Computed values

crystal	space group	system	functional	result
yttrium scandium aluminum oxide (YSc2AlO6)	R3, no. 146	-	HSE06+BSE	binding energy of the lowest direct exciton 0.959 eV; energy of the lowest bright exciton 5.292 eV; refractive index at 589 nm with excitons 2.048
vanadium selenide (V3Se5)	C2/m, no. 12	-	r2SCAN+rVV10	density 4.85 g/cm³; energy above competing phases 65 meV/atom; cohesive energy 4.44 eV/atom; states at Fermi level 0.36 per eV per atom
Y-Cu-Ga compound Y2Cu2Ga3	C2/m, no. 12	-	r2SCAN meta-GGA	permittivity at 633 nm (ε1) -3.7; permittivity at 633 nm (ε2) 19
eulytite-type Bi4Ge3O12	-	Ge interstitial, in the growth environment that most promotes this defect	r2SCAN with HSE06 band edges	formation energy with Fermi level at valence band top (charge -2) 10.90 eV; formation energy with Fermi level at valence band top (charge -3) 14.92 eV; formation energy with Fermi level at valence band top (charge -4) 19.19 eV
ordered Rb0.5K0.5Cl3	P2/m, no. 10	-	r2SCAN+rVV10	hole mass (at 26° from [101]) 2.3 m_e; hole mass (along [10−1]) 6.4 m_e; hole mass (along b) 7.7 m_e
Ta4N5(001) [I4/m] on top of CoSi(100) [P2_13]	-	-	r2SCAN+rVV10	work of separation 2.90 J/m²; shortest distance across 1.88 Å; contact potential -1.69 eV
calcium yttrium gold telluride (CaYAuTe3)	P2_1/m, no. 11	-	r2SCAN with spin–orbit coupling	valence spin splitting 0.00 meV; valence spin splitting coefficient α 0.00 eV Å; conduction spin splitting 0.00 meV; conduction spin splitting coefficient α 0.00 eV Å
Ba2GeI6	R-3m, no. 166	-	r2SCAN+rVV10	calculated smallest direct gap 1.938 eV